DFT results

Within PET-OMAD-S (machine-learned potential), ordered Y5Ge1.5Si1.5 in P-62m is found to have a unit cell volume of 385.3 Å³, a number of atoms in the cell of 16 and a volume per atom of 24.08 Å³.

Within r2SCAN, LiScAgGa in I-4m2 is found to have a unit-cell volume of 131.7 Å³ and a number of formula units Z of 2.

GaAs in P63/mmc was studied in PET-MAD-S 1.6 (machine-learned potential), where its unit cell volume (Z = 2) equals 76.74 Å³ and its volume per atom equals 19.19 Å³.

RbThSe2Cl in P2_1/m was studied in r2SCAN+rVV10, where its conventional cell volume (10 atoms) equals 350.6 Å³ and its volume per atom equals 35.06 Å³.

Within r2SCAN, Pd3SnO8 in C2/m is found to have a volume of the conventional unit cell of 790.6 Å³ and a number of formula units Z of 4.

Cd4AlPTe4 in P21 was studied in r2SCAN+rVV10, where its cell volume V (80 atoms) equals 2527 Å³.

Within PBE, LaCu2 in P6/mmm is found to have a volume of the unit cell of 62.53 Å³ and a number of atoms in the cell of 3.

Co3Ga2Ge2 in Immm was studied in r2SCAN+rVV10, where its unit cell volume (14 atoms) equals 178.5 Å³.

molybdenum mononitride (MoN) in P6_3/mmc was studied in PET-OMat-S (machine-learned potential), where its unit cell volume equals 80.72 Å³, its number of atoms in the cell equals 8 and its volume per atom equals 10.09 Å³.

Mg6InBi in P4/mmm was studied in r2SCAN, where its volume of the unit cell equals 183.8 Å³ and its number of formula units Z equals 1.

SrNi4In2 in I4/mcm was studied in PBEsol, where its cell volume (28 atoms) equals 474.5 Å³ and its volume per atom equals 16.95 Å³.

Within Stillinger-Weber (force field), Cd4HgSe5 in P3m1 is found to have a cell volume V of 555.5 Å³ and a number of formula units Z of 2.

Within rVV10, TiMo3Te8 in P-6m2 is found to have a unit-cell volume of 324.1 Å³ and a number of atoms in the cell of 12.

Within HSE06, Sr2Si3O8 in P21 is found to have a unit cell volume of 377.3 Å³ and a number of formula units Z of 2.

Within r2SCAN, RhPd2Pt3 in P4/mmm is found to have a unit cell volume (6 atoms) of 89.70 Å³.

RbPbSb in P6_3mc was studied in r2SCAN+rVV10, where its cell volume V equals 238.1 Å³ and its number of atoms in the cell equals 6.